GaNbO$_4$ in I$\bar{4}$, no. 82 by PET-OMAD-S (machine-learned potential) => B$_0$ 90 GPa
V$_2$GaC in P6$_3$/mmc, no. 194, (0001) surface plane by r2SCAN meta-GGA => surface energy γ 2.47 J/m^2